formula  symmetry  theory  remark  result
Zn3Cd5S8  Cm  MACE-MPA-0 (machine-learned potential)  -  volume of the unit cell 762.4 Å³; number of atoms in the cell 32
InGa3Sb2As2  C2  r2SCAN+rVV10  -  unit cell volume 427.2 Å³; number of formula units Z 2
ordered Sn0.4Ge0.6  R-3m  PET-MAD-S 1.6 (machine-learned potential)  -  unit-cell volume (hexagonal axes, 30 atoms) 837.2 Å³
ScTiS  P4/nmm  HISS  -  unit cell volume (6 atoms) 107.9 Å³; volume per atom 17.99 Å³
SBr  Aea2  r2SCAN+D3(BJ)  doubtful: it relaxed to a cell whose proportions differ from the given one's by over 8%  cell volume (16 atoms) 467.9 Å³
PtGeTe  P2_13  optB86b-vdW  -  unit-cell volume 251.2 Å³; number of atoms in the cell 12; volume per atom 20.93 Å³
Na2PtS2  Immm  r2SCAN  -  conventional cell volume (10 atoms) 197.7 Å³
HfAuCl6  P-1  rVV10  -  unit cell volume 201.3 Å³; number of formula units Z 1; volume per atom 25.16 Å³